{"formula": "HgGa2Se4", "sg": "C2", "xc": "DFT (r2SCAN)", "unit cell volume [Å³]": 366.4, "number of atoms in the cell": 14}
{"formula": "O5 Pb3 Zr1", "sg": "P4/nmm, #129", "xc": "r²SCAN+rVV10", "cell volume [Å³]": 301.5, "number of atoms in the cell": 18}
{"formula": "Fe6 Ni4 Pd3 Pt1", "sg": "P1, #1", "xc": "DFT-PBEsol", "unit cell volume (14 atoms) [Å³]": 170.6, "volume per atom [Å³]": 12.19}
{"formula": "CaCo2Ge2", "sg": "I4/mmm", "xc": "TM", "unit cell volume [Å³]": 156.6, "number of formula units Z": 2}
{"formula": "Al2 Ga1 N4 Y1", "sg": "I4/mmm, #139", "xc": "DFT-PBE", "unit-cell volume [Å³]": 172.6, "number of formula units Z": 2, "volume per atom [Å³]": 10.79}
{"formula": "CdAlSbO", "sg": "Cm", "xc": "DFT-PBEsol", "unit cell volume (8 atoms) [Å³]": 176.5}
{"formula": "Cr", "sg": "Im-3m", "xc": "hybrid DFT (HSE06)", "unit cell volume (2 atoms) [Å³]": 22.22, "volume per atom [Å³]": 11.11}
{"formula": "K1 O6 Sn2 Ti1", "sg": "Amm2, #38", "xc": "SevenNet-0 (machine-learned potential)", "volume of the unit cell (20 atoms) [Å³]": 396.4}
{"formula": "Br2 I1 K1", "sg": "R-3m, #166", "xc": "SCAN", "volume of the conventional unit cell (hexagonal axes) [Å³]": 433.6, "number of atoms in the cell": 12}
{"formula": "Ag5 Cd1", "sg": "F-43m, #216", "xc": "r²SCAN-L", "unit cell volume [Å³]": 467.6, "number of atoms in the cell": 24}
{"formula": "Al(CO3)(OH)·H2O", "sg": "Pc, #7", "xc": "hybrid DFT (HSE06)", "cell volume V [Å³]": 175.2, "number of formula units Z": 2}
{"formula": "Mo1 O8 Sr2 W1", "sg": "I-4, #82", "xc": "PET-OMat-S (machine-learned potential)", "unit-cell volume (24 atoms) [Å³]": 366.0}